Crystal & Space group & Theory & Remark & Surface formation energy [J/m²] \\
\hline
(11-20) MnFeSc$_2$O$_6$ surface & P31m & r2SCAN meta-GGA & may be polar & 1.15 \\